First-principles data

We ran G0W0@r²SCAN on In6 O12 Te1 in R-3 and found that its calculated G0W0 band gap is 3.20 eV.